Calculated properties

Co₅Cu in Cmmm | PET-OMat-S (machine-learned potential) | conventional cell volume (Z = 2) 132.1 Å³
AgCl₅K₂Pd in P4/mmm | HSE06 | conventional cell volume 260.8 Å³ | number of formula units Z 1